crystal  space group  system  theory  remark  result
P41212 TeO2(110) on R-3m SrUO4(01-12)  -  -  r2SCAN+rVV10  -  work of interfacial separation 0.60 J/m^2; minimum atom–atom distance between film and substrate 1.95 angstrom; interface dipole potential 1.09 eV
triclinic Cu₂InAlSe₂S₂  P1, no. 1  at a temperature of 300 K  r2SCAN meta-GGA  -  lattice thermal conductivity (κ_l) along [100] 5.0 W/(m K); b-direction phonon thermal conductivity k_ph 4.9 W/(m K); LTC along the c-axis 5.2 W/(m K)
monoclinic GaTaO₄  C2/m, no. 12  mobile holes (h⁺)  r2SCAN + SOC  The holes are so heavy that they may hop rather than move in bands, which the calculation assumes  (PF/τ)_max (300 K) 11 ×10¹⁰ W/(m K² s); (PF/τ)_max (600 K) 11 ×10¹⁰ W/(m K² s); (PF/τ)_max (900 K) 12 ×10¹⁰ W/(m K² s)
tetragonal Mo₄Al  I4/m, no. 87  -  HSE06 hybrid DFT  -  bulk modulus 245 GPa
tetragonal HfZrSiGeO₈  I4̄m2, no. 119  -  DSH  -  calculated E_gap 8.18 eV
orthorhombic Sr₄In₂Hg₆Sn₃Ge₅  Fmm2, no. 42  -  r2SCAN meta-GGA  -  volume per atom 26.4 Å3/atom
LaY2ScSe6  R3  -  r2SCAN+rVV10  -  modulus of rigidity 21.0 GPa; Young's modulus of elasticity 56.7 GPa; Poisson's ratio (μ) 0.35; ρ_calc 4.87 g cm⁻³; K 61.9 GPa; universal anisotropy index (5G_V/G_R + K_V/K_R − 6) 0.37
Au2SnS3  Cmc21  -  r2SCAN+rVV10  without LO-TO splitting  highest optical phonon frequency at Γ 386 cm⁻¹
orthorhombic Nb₁₂Sn₃As  Pmmm, no. 47  -  r2SCAN meta-GGA  -  CIELAB lightness L* 80; CIELAB red-green coordinate a* -1; b* value 2; metric chroma C*_ab 2
monoclinic ZrO₂  P2₁/c, no. 14  aluminum–magnesium defect pair (Al(Zr)–Mg(Zr))  HSE06 hybrid DFT  the host may rearrange around Al_Zr–Mg_Zr(-1)  pairing energy (Al(Zr)′ + Mg(Zr)× -> (Al(Zr)–Mg(Zr))′, positive = bound) 1.11 eV
tetragonal CaLaMgZn  P4mm, no. 99  -  r2SCAN meta-GGA  -  ⟨V_Bader⟩(Ca) 16.8 Å³; ⟨V_Bader⟩(La) 29.2 Å³; ⟨V_Bader⟩(Mg) 35.6 Å³; ⟨V_Bader⟩(Zn) 32.4 Å³
ZnS(0001)A [P6₃mc] [4H polytype]/CdCl₂(0001) [R3̄m] heterostructure  -  -  r2SCAN+rVV10 with HSE06 band edges  -  valence band step from CdCl₂ to ZnS 2.04 eV; conduction band step from CdCl₂ to ZnS 0.62 eV
ZnNi(CN)4  P42/mcm  -  r2SCAN meta-GGA  -  Zn 3d orbital occupancy per atom 9.9; centre of gravity of the occupied Zn 3d states with respect to the top of the valence band -5.07 eV; Ni 3d orbital occupancy per atom 8.6; centre of gravity of the occupied Ni 3d states with respect to the top of the valence band -1.29 eV; C 2p orbital occupancy per atom 2.5; centre of gravity of the occupied C 2p states with respect to the top of the valence band -3.67 eV
rhombohedral Rb₂Zn₃AcF₁₂  R3̄m, no. 166  -  r2SCAN meta-GGA  -  magnetization M 0.06 Bohr magnetons per atom
rhombohedral ordered Ga₀.₄Al₀.₆As  R3m, no. 160  -  PET-OMat-S+D3(BJ) (machine-learned potential)  -  lowest Γ-point phonon frequency excluding acoustic modes (imaginary reported as negative) 46.23 cm⁻¹; lattice thermal conductivity at 300 K, averaged over x, y and z 33.51 W/(m K); κ_lat ⊥ c at 300 K 38.12 W/(m K); mean κ_lat of the monoisotopic crystal at T = 300 K 33.81 W/(m K)
trigonal Ni₂₆Rh₂Pd₆Pt₄₃Zn  P3, no. 143  -  r2SCAN meta-GGA  the magnetic order is undecided  magnetization M 0.01 Bohr magnetons per atom